{"compound": "Sn2GeSi5", "space_group": "Cmm2, no. 35", "method": "LDA", "remark": "doubtful: the gap is so narrow that the bands may be inverted", "electron effective mass [mₑ]": 0.65}
{"compound": "Ce2PoO2", "space_group": "I4/mmm, no. 139", "method": "r²SCAN", "electron effective mass [mₑ]": 1.50}
{"compound": "Ca2ThS4", "space_group": "Cmmm, no. 65", "method": "HLE17", "electron effective mass [mₑ]": 2.48}
{"compound": "Pt2Si2S3O3", "space_group": "Cm, no. 8", "method": "SCAN+rVV10", "electron effective mass [mₑ]": 0.79}
{"compound": "NaBaInSe3", "space_group": "Cmcm, no. 63", "method": "r2SCAN+rVV10", "electron effective mass [mₑ]": 0.31}
{"compound": "KCaSbCl6", "space_group": "P312, no. 149", "method": "r2SCAN+rVV10", "electron effective mass [mₑ]": 1.40}
{"compound": "β-K3AlF6", "space_group": "I4/m", "method": "r²SCAN", "electron effective mass [mₑ]": 0.56}
{"compound": "MgPbSe2", "space_group": "I-42d, no. 122", "method": "HSE06", "electron effective mass [mₑ]": 0.46}
{"compound": "YAuSnS3", "space_group": "Cmcm, no. 63", "method": "r²SCAN", "electron effective mass [mₑ]": 0.45}
{"compound": "CsNa2Be6(BO3)5", "space_group": "C2, no. 5", "method": "r²SCAN", "electron effective mass [mₑ]": 0.58}
{"compound": "Sr6ZrO8", "space_group": "Fm-3m", "method": "r²SCAN", "electron effective mass [mₑ]": 0.53}
{"compound": "Li2AlH5", "space_group": "P4/mmm, no. 123", "method": "r²SCAN", "electron effective mass [mₑ]": 0.66}
{"compound": "CdZn3S2Se2", "space_group": "Cmm2, no. 35", "method": "PBEsol", "electron effective mass [mₑ]": 0.12}
{"compound": "K2BaThSe4", "space_group": "P2/m, no. 10", "method": "r2SCAN+rVV10", "electron effective mass [mₑ]": 0.79}
{"compound": "BOF", "space_group": "Cm, no. 8", "method": "r2SCAN+rVV10", "electron effective mass [mₑ]": 1.50}
{"compound": "Cs2CdZn2S4", "space_group": "C2/m, no. 12", "method": "r2SCAN+rVV10", "electron effective mass [mₑ]": 0.28}
{"compound": "ZrP2S7", "space_group": "Fddd, no. 70", "method": "r2SCAN+rVV10", "electron effective mass [mₑ]": 2.70}
{"compound": "RbBa2PaS5", "space_group": "Immm, no. 71", "method": "r2SCAN+rVV10", "electron effective mass [mₑ]": 4.50}
{"compound": "Mg6GeO8", "space_group": "Fm-3m", "method": "BLYP+D3", "electron effective mass [mₑ]": 0.37}
{"compound": "ScPuO4", "space_group": "R-3m, no. 166", "method": "r²SCAN", "electron effective mass [mₑ]": 3.00}
{"compound": "MgMn4Si8O22", "space_group": "P1", "method": "r2SCAN+U", "electron effective mass [mₑ]": 16.00}
{"compound": "InGeO3", "space_group": "C2/c, no. 15", "method": "r²SCAN", "electron effective mass [mₑ]": 2.40}
{"compound": "MgGeS2", "space_group": "P63mc, no. 186", "method": "rVV10", "electron effective mass [mₑ]": 0.41}
{"compound": "Cs5Rb3Cl8", "space_group": "R-3m, no. 166", "method": "r2SCAN+rVV10", "electron effective mass [mₑ]": 0.43}